First-principles data

Task: estimate the DFT-r2SCAN result for AlNiMgLa (Cmc2_1).
Answer: mean ε2 over 800–2500 nm (interband only, no Drude term) 34

Q: What does r²SCAN+U give for PdCoLiF6 (P4_2nm)?
A: The magnetization M is 0.00 μ_B/atom.

Q: What does DFT-r2SCAN give for Sn4Ba3Ge2 (C2/m)?
A: The lightness (L*) is 75, the a* value is 0.00, the b* coordinate in CIELAB colour space is -2 and the metric chroma C*_ab is 2.

Q: What does r²SCAN with HSE06 band edges give for an O-site vacancy in Sr3O5C (I4/mcm) (16l Wyckoff site, x = 0.12, y = 0.62, z = 0.33, chemical potential limit most favouring the defect) (remark: further charges may be stable)?
A: The formation energy (charge +2, Fermi level at VBM) is -4.31 eV, the formation energy (charge +1, Fermi level at VBM) is -0.93 eV, the formation energy (charge 0, Fermi level at VBM) is 2.26 eV, the formation energy (charge -1, Fermi level at VBM) is 8.03 eV and the formation energy (charge -2, Fermi level at VBM) is 14.76 eV.

Q: What does DFT-r2SCAN give for AlGaPd2Mg4 (P-6m2) (remark: metallic, and in good metals electrons carry most of the heat)?
A: The Pugh ratio (K/G) is 1.80, the longitudinal speed of sound is 5.47 km/s, the transverse acoustic velocity is 3.09 km/s, the mean acoustic wave velocity is 3.44 km/s, the θ_Debye is 391 K and the minimal lattice thermal conductivity (k_min) is 0.94 W/(m K).

Q: What does DFT-HSE06 give for an interstitial H atom in ZnCd4Te5 (R3m)?
A: The (-/+) defect level above the top of the valence band is 1.07 eV and the (-/+) defect level below the bottom of the conduction band is 0.50 eV.

Q: What does r²SCAN shifted to the HSE06 gap give for BiY3S6 (P2_1/m)?
A: The n (λ = 589 nm, E at 38° to a) is 2.89, the index of refraction for b-polarized light (589 nm) is 2.97 and the refractive index at 19° from [001] at a wavelength of 589 nm is 2.98.

Q: What does r²SCAN+rVV10 give for NbS4I (C2/c)?
A: The Re(ε) at 633 nm is 5.1 and the imaginary part of the dielectric constant at a wavelength of 633 nm is 1.5.